Simulation summary

Formula  Symmetry  Case  Functional  Remark  Electron effective mass m* [mₑ]
C<sub>12</sub>H<sub>7</sub>Cl<sub>3</sub>  P-1  -  r2SCAN+rVV10  -  2.70
Na4Sc3VSe8  R-3m  -  r2SCAN  -  3.60
KZnInP<sub>2</sub>  C2/m  -  r2SCAN+rVV10  -  0.41
InGaAl2Sb4  I-4  -  HSE06  doubtful  0.16
Na3Ag5Br8  R-3m  -  r2SCAN+rVV10  -  0.27
LaPaSe<sub>4</sub>  P4/mmm  -  r2SCAN+rVV10  -  3.00
MgZnPN3  Cm  2 + 2 superlattice  r2SCAN  -  0.39
ordered Cd<sub>0.75</sub>Hg<sub>0.25</sub>S<sub>0.5</sub>Se<sub>0.5</sub>  Pmm2  -  r2SCAN  -  0.08